Sr2Co(SeO3)2Cl2 in P2_1/c, #14
functional: r2SCAN+U
formation energy: -1.94 eV per atom

RaPb2AtF5 in P4/nmm
functional: r2SCAN
electrons per atom (filled shells, Pb 6s): 1.9
band centre from the valence band top (filled shells, Pb 6s): -6.22 eV
electrons per atom (filled shells, Pb 6p): 0.9
band centre from the valence band top (filled shells, Pb 6p): -3.81 eV
electrons per atom (filled shells, At 6p): 5.4
band centre from the valence band top (filled shells, At 6p): -0.95 eV

Na4Co7O14 in P-6
functional: r2SCAN+U
hole mass (in the ab plane): 25 m_e
hole mass (along c): 5.0 m_e

FeCo4Ga3 in P4/mmm, #123, (Fe_Ga + Ga_Fe) defect complex, charge: 0
functional: r2SCAN
energy to exchange two nearby atoms: 0.39 eV